Simulation summary

[DFT-r2SCAN] Ag₂CaGa₅ (Immm, orthorhombic): spectral reflectance R(λ) at 450 nm = 70 %, spectral reflectance R(λ) at 550 nm = 72 %, spectral reflectance R(λ) at 633 nm = 71 %, spectral reflectance R(λ) at 650 nm = 71 %